First-principles data

| Formula | Symmetry | Functional | DOS mass of electrons mde from G0W0 quasiparticle bands [m_0] |
|---|---|---|---|
| WTeSe | No. 186 | G₀W₀@r²SCAN, with spin-orbit coupling where it matters, at 300 K | 1.31 |